First-principles data

tetragonal Be2Ni2CoMn (P4mm, no. 99)
functional: r2SCAN meta-GGA
elastic shear modulus: 107 GPa
Young's modulus of elasticity: 265 GPa

tetragonal SnTl4Te3 (I4/mcm, no. 140)
functional: r2SCAN+rVV10
remark: has imaginary modes; may be too low, without LO-TO splitting
maximum phonon wavenumber: 117 1/cm

half-Heusler PdYbSb
functional: r2SCAN meta-GGA
number of electrons in occupied 5d states per Yb atom: 1.9
number of electrons in occupied 4f states per Yb atom: 13.5
normalized first moment of the occupied Yb 4f projected density of states about EF: -0.93 eV
number of electrons in occupied 4d states per Pd atom: 9.3
normalized first moment of the occupied Pd 4d projected density of states about EF: -2.97 eV
number of electrons in occupied 5s states per Sb atom: 1.4

antiperovskite SnCa3O, negative charge carriers (e⁻)
functional: r2SCAN with spin–orbit coupling
remark: The undoped crystal's own electrons and holes change the coefficient by 10 μV/K or more up to 10¹⁸ per cm³ at 300 K, up to 10¹⁹ at 600 K and up to 10²⁰ at 900 K, and the second set's often at heavier doping and lower temperature too. Those values hang on the gap, and on giving electrons and holes the same relaxation time. r2SCAN usually makes a gap too narrow. HSE06 gives these bands a gap of 0.23 eV
maximum PF/τ at room temperature: 3.7 ×10¹⁰ W/(m K² s)
maximum PF/τ at 600 K: 11 ×10¹⁰ W/(m K² s)
maximum PF/τ at 900 K: 20 ×10¹⁰ W/(m K² s)

C4H3CuI2N2 (P21/c)
functional: r2SCAN+rVV10
me*: 3.50 mₑ

orthorhombic LiB6C (Amm2, no. 38)
functional: HSE06 hybrid DFT
calculated E_gap: 2.07 eV

Ti4TaAl5 (P4/mmm)
functional: SevenNet-l3i5 (machine-learned potential)
volume: 16.4 Å³/atom

Hf21.6Al9.4Zr3.8O65.1 glass
functional: r2SCAN+rVV10
remark: a learned potential made the glass
harmonic vibrational heat capacity per unit mass at 100 K: 0.127 J/(g K)
harmonic vibrational heat capacity per unit mass at 150 K: 0.196 J/(g K)
harmonic vibrational heat capacity per unit mass at 200 K: 0.253 J/(g K)
harmonic vibrational heat capacity per unit mass at 250 K: 0.297 J/(g K)
harmonic vibrational heat capacity per unit mass at room temperature: 0.330 J/(g K)
harmonic vibrational heat capacity per unit mass at 400 K: 0.373 J/(g K)

monoclinic Al3InAu2Ca2 (Cm, no. 8)
functional: r2SCAN meta-GGA
ħω_p (intraband, unscreened): 4.48 eV
lowest unscreened intraband plasma energy over electric-field directions: 3.93 eV
lowest bulk plasmon energy: 12.78 eV
solar energy absorption of an opaque layer: 42 %
visible light transmittance of a 10 nm film: 21 %
width of the photon-energy range with hyperbolic dispersion: 0.00 eV

monoclinic Pd3NiHf3As4 (Pm, no. 6)
functional: r2SCAN meta-GGA
average on-site force constant of Hf: 160 N/m
average on-site force constant of Ni: 91 N/m
average on-site force constant of Pd: 116 N/m
average on-site force constant of As: 172 N/m

tetragonal TiZnBaSe4 (P4/nbm, no. 125)
functional: r2SCAN+rVV10
electron DOS mass mde: 1.4 mₑ
electron effective density of states (Nc) at room temperature: 4e+19 per cm³
energy distance from the lowest conduction band to the next: 0.06 eV
hole effective mass: 0.87 mₑ
hole DOS effective mass: 1.5 mₑ
effective density of states in the valence band at room temperature: 4.6e+19 per cm³

monoclinic Ta2Mg5CaO2N6 (Pc, no. 7)
functional: r2SCAN meta-GGA
remark: without LO-TO splitting
highest Γ-point phonon frequency: 795 1/cm